| compound | symmetry | theory | nearest neighbours (Zn–P) [Å] | nearest neighbours (Cd–P) [Å] | nearest neighbours (K–P) [Å] |
|---|---|---|---|---|---|
| KCd2Zn2P3 | R-3m | DFT-r2SCAN | 2.37 | 2.59 | 3.35 |